First-principles data

With WC, we obtain for tetragonal PdPb₂ (space group No. 140) a conventional cell volume (Z = 4) of 282.2 Å³.
With AM05, we obtain for tetragonal Pb₃Ge₂Sn (space group No. 119) a conventional cell volume of 413.5 Å³ and a number of formula units Z of 2.
Calculations on tetragonal Cs₄Ba₃SrBi₄ (space group No. 121) with DFT (r2SCAN) yield a conventional cell volume of 1309 Å³, a number of formula units Z of 2 and a volume per atom of 54.53 Å³.
Calculations on kesterite Cu₂ZnSnS₄ with hybrid DFT (HSE06) yield a conventional cell volume (16 atoms) of 322.6 Å³ and a volume per atom of 20.16 Å³.
Calculations on triclinic C₅H₄O₂S₂ (space group No. 2) with r²SCAN+D4 yield a conventional cell volume of 314.1 Å³ and a number of atoms in the cell of 26.
Calculations on Ba5Sb4 (space group Cmce) with DFT (PBEsol) yield a conventional cell volume of 1420 Å³ and a number of formula units Z of 4.
Calculations on tetragonal InGaAl₂Sb₄ (space group No. 121) with DFT (LDA) yield a conventional cell volume of 470.8 Å³ and a number of formula units Z of 2.
With HSEsol, we obtain for tetragonal ordered Mg₀.₅Cd₀.₅GeAs₂ (space group No. 82) a conventional cell volume of 389.1 Å³ and a number of atoms in the cell of 16.
With DFT (r2SCAN), we obtain for orthorhombic Y₂Rh (space group No. 62) a conventional cell volume (Z = 4) of 294.2 Å³.
Calculations on rhombohedral Lu₂AsBi (space group No. 166) with DFT (r2SCAN) yield a conventional cell volume (hexagonal axes, 12 atoms) of 313.0 Å³.
With r²SCAN+rVV10, we obtain for rhombohedral (SF₆)(F₂) (space group No. 148) a conventional cell volume (hexagonal axes) of 346.7 Å³ and a number of formula units Z of 3.
With DFT (PBEsol), we obtain for tetragonal BaPbTi₂O₆ (space group No. 123) a conventional cell volume (10 atoms) of 123.0 Å³.
With DFT (PBE), we obtain for orthorhombic V₂O₅ (space group No. 65) a conventional cell volume (Z = 2) of 163.2 Å³ and a volume per atom of 11.65 Å³.
Calculations on tetragonal CaMgBi (space group No. 139) with DFT (r2SCAN) yield a conventional cell volume (Z = 4) of 338.5 Å³ and a volume per atom of 28.21 Å³.
Calculations on orthorhombic AlHO (space group No. 65) with DFT (r2SCAN) yield a conventional cell volume of 103.0 Å³ and a number of atoms in the cell of 12.
With DFT (PBEsol), we obtain for tetragonal V₅S₄ (space group No. 87) a conventional cell volume (18 atoms) of 244.5 Å³.